Task: estimate the r2SCAN result for PbNaCs₄NS₃ [#2].
Answer: magnetic moment per formula unit 0.00 μB

Task: estimate the r2SCAN result for PdSi₃ [#64].
Answer: magnetic moment per formula unit 0.00 μB

Task: estimate the r2SCAN result for Mo10As7 [Pm].
Answer: magnetic moment per formula unit 0.00 μB

Q: What does r2SCAN give for V4AlSe8 [F-43m]?
A: The magnetic moment per formula unit is 5.67 μB.

Q: What does r2SCAN give for FeNbHfC [#107] (remark: the magnetic order is undecided)?
A: The magnetic moment per formula unit is 0.91 μB.

Task: estimate the r2SCAN+U result for Ag₃Ru₂SbS₆O₂₄ [#5].
Answer: magnetic moment per formula unit 0.00 μB

Task: estimate the SCAN result for Ni₃Co₃FeMn [#99] (remark: another spin order may be lower).
Answer: magnetic moment per formula unit 13.43 μB

Q: What does r2SCAN+U give for Fe₂SiO₆ [#136]?
A: The magnetic moment per formula unit is 0.00 μB.

Task: estimate the PBE result for GaMn [#221] (remark: another spin order may be lower).
Answer: magnetic moment per formula unit 1.88 μB

Q: What does r2SCANh give for Be₄BaO₅ [#5]?
A: The magnetic moment per formula unit is 0.00 μB.

Q: What does r2SCAN give for NbCa₂O₄ [#55]?
A: The magnetic moment per formula unit is 0.00 μB.

Q: What does r2SCAN give for NaLi3Mo6Se8 [R-3]?
A: The magnetic moment per formula unit is 0.00 μB.

Task: estimate the r2SCANh result for AuCu3-type Pt₃Lu.
Answer: magnetic moment per formula unit 0.30 μB

Task: estimate the r2SCAN result for NbNi5O8 [C2/m] (remark: another spin order may be lower).
Answer: magnetic moment per formula unit 1.01 μB

Q: What does PBEsol give for Pd6CoAl2 [Fmmm] (remark: another spin order may be lower)?
A: The magnetic moment per formula unit is 2.17 μB.

Q: What does PBEsol give for LuGdO₃ [#156] (remark: another spin order may be lower)?
A: The magnetic moment per formula unit is 7.0 μB.

Q: What does r2SCAN give for Mn₃BiF₁₂ [#229] (remark: another spin order may be lower)?
A: The magnetic moment per formula unit is 12.0 μB.

Q: What does r2SCAN+rVV10 give for TlCl₃ [#167]?
A: The magnetic moment per formula unit is 0.00 μB.

Task: estimate the r2SCAN result for AlFe₈Sc₃ [#156].
Answer: magnetic moment per formula unit 0.00 μB

Q: What does r2SCAN+rVV10 give for Ga₃In₈AuCs₈ [#167]?
A: The magnetic moment per formula unit is 0.00 μB.

Task: estimate the r2SCAN+D4 result for Cu₃TaPo₂Te₂ [#35].
Answer: magnetic moment per formula unit 0.00 μB

Task: estimate the HSEsol result for HgNa₂GeTe₄ [#121].
Answer: magnetic moment per formula unit 0.00 μB

Task: estimate the r2SCAN result for Sr4GdBiO8 [P2/m].
Answer: magnetic moment per formula unit 0.00 μB

Task: estimate the r2SCAN result for Zn₄RhMn [#71].
Answer: magnetic moment per formula unit 0.00 μB

Q: What does r2SCAN+rVV10 give for Np₂RbS₆ [#71]?
A: The magnetic moment per formula unit is 0.00 μB.

Q: What does r2SCAN give for Ir₂La₃ [#166]?
A: The magnetic moment per formula unit is 0.00 μB.

Q: What does r2SCAN+U give for Co₄CaO₅ [#12]?
A: The magnetic moment per formula unit is 0.00 μB.

Q: What does r2SCAN give for Ti₄Ge₂N₇ [#164]?
A: The magnetic moment per formula unit is 0.00 μB.

Task: estimate the PBE+U result for K2Co3Ge5O14 [P-1] (remark: another spin order may be lower).
Answer: magnetic moment per formula unit 9.00 μB

Q: What does PBE give for CrK₄S₄ [#114]?
A: The magnetic moment per formula unit is 0.00 μB.

Task: estimate the r2SCAN result for IrMn₃Si [#198].
Answer: magnetic moment per formula unit 3.40 μB

Task: estimate the r2SCAN result for Hf₃AlLaSr₅Ge₂O₁₈ [#5].
Answer: magnetic moment per formula unit 0.00 μB